Formula  Space group  System  Method  Cubic forces at classical thermal displacements percent of harmonic  Four phonon percent of heat carrying phonons scattering  Tunnelling percent of conductivity
MnPt₃O₆  #65  at 600 K  r2SCAN+U  17  11  2
CsCr5S8  C2/m  at 300 K  r2SCAN  16  7  2